{"compound": "α-lithium oxide", "system": "applied [001]–[110] shear of +0.75%", "method": "PET-OMat-S (machine-learned potential)", "lowest optical phonon at the zone centre (negative if imaginary) [cm⁻¹]": 432.4, "mean lattice thermal conductivity at 300 K [W/(m K)]": 20.06, "mean lattice thermal conductivity at 300 K with a single isotope of each element [W/(m K)]": 20.73}
{"compound": "beta-cristobalite SiO2", "space_group": "I-42d", "method": "mBJ", "mean electron effective mass [electron masses]": 0.65, "experiment": "SiO2 (amorphous): electron mass 0.5 m_e (film, tunnelling effective mass, thermally grown thin oxide, Fowler-Nordheim tunnelling)"}